Calculated properties

| Formula | Symmetry | Functional | Result |
|---|---|---|---|
| Ir$_{3}$Li | P$\bar{6}$m2 | DFT (PBE) | cell volume V (4 atoms) 57.00 Å³; volume per atom 14.25 Å³ |
| La$_{3}$B$_{2}$N$_{3}$ | P2/m | DFT (r2SCAN) | cell volume V (8 atoms) 134.7 Å³ |
| TbOF | P4/nmm | SevenNet-0 (machine-learned potential) | unit cell volume (Z = 2) 72.95 Å³; volume per atom 12.16 Å³ |
| Cr$_{3}$PbTlSe$_{6}$ | C2 | DFT (r2SCAN) | cell volume (Z = 2) 531.3 Å³ |